Crystal	Symmetry	Case	Functional	Intraband plasma frequency [eV]
AuP<sub>5</sub>S<sub>4</sub>Y<sub>10</sub>	P4/mmm	-	r2SCAN, from the optical spectrum	3.33
Al<sub>11</sub>Cu<sub>5</sub>Li<sub>16</sub>	F-43m	-	r2SCAN, from the optical spectrum	4.62
TiW	Cmmm	-	r2SCAN, from the optical spectrum	6.88
Ge<sub>2</sub>O<sub>6</sub>Sb	P4<sub>2</sub>/mnm	-	r2SCAN+rVV10, from the optical spectrum	2.68
CuGa<sub>2</sub>Te<sub>4</sub>	I-42m	-	r2SCAN+rVV10, from the optical spectrum	2.94
O<sub>7</sub>Sc<sub>3</sub>Y<sub>2</sub>	C2/m	-	r2SCAN, from the optical spectrum	2.50
CuGa<sub>3</sub>Ti<sub>5</sub>	P6<sub>3</sub>/mcm	wavelength: 555, thickness: 200	PBEsol, from the optical spectrum	2.89
Ba<sub>2</sub>BiF<sub>2</sub>	I4/mmm	-	r2SCAN+rVV10, from the optical spectrum	3.73
O<sub>4</sub>S<sub>5</sub>ScTh<sub>4</sub>	I4/mmm	-	r2SCAN, from the optical spectrum	2.28
GePtY<sub>2</sub>	P2<sub>1</sub>/m	-	r2SCAN, from the optical spectrum	2.14